| compound | space group | method | volume per atom [Å^3/atom] |
|---|---|---|---|
| LaSc2In3 | P4/mmm | DFT-r2SCAN | 25.0 |
| BaHN | I4mm | optB88-vdW | 17.9 |
| Co4Cu3O7 | R3m | DFT-HSE06 | 10.1 |
| C4H6Te4 | P21/c | HSE06+D3(BJ) | 14.2 |